Within HSE06, RaPb2F6 (P-3m1) is found to have a net moment per formula unit of 0.00 μB.
Within HSE06, CaCN2 (R-3m) is found to have a total spin moment of 0.00 μB per formula unit.
Within r²SCAN+rVV10, CsNb8Si2Te8 (P4/m) is found to have a net moment of 0.00 μB per formula unit.
Zr2SnN (P63/mmc) was studied in r²SCAN, where its net moment equals 0.00 μB/formula unit.